Simulation summary

Q: What does r2SCAN give for YPt$_3$Ge (space group P4mm)?
A: The states at Fermi level with spin-orbit coupling is 0.43 per eV per atom.

Task: estimate the r2SCAN result for Nb12InSb3 (space group Pmmm).
Answer: states at Fermi level with spin-orbit coupling 1.06 per eV per atom

Q: What does r2SCAN give for Hf$_2$ZrTiN$_4$ (space group P2/m)?
A: The states at Fermi level with spin-orbit coupling is 0.35 per eV per atom and the cohesive energy with spin-orbit coupling is 7.06 eV/atom.

Task: estimate the r2SCAN result for Mg$_2$PtZn (space group Pmmn).
Answer: states at Fermi level with spin-orbit coupling 0.35 per eV per atom and cohesive energy with spin-orbit coupling 3.05 eV/atom